DFT results

optPBE-vdW gives CdInSbS (Cm) a unit-cell volume (8 atoms) of 254.3 Å³.